Calculated properties

Q: What does HSE06 hybrid DFT give for Ag3InF6 in P21/c?
A: The theoretical band gap is 2.73 eV.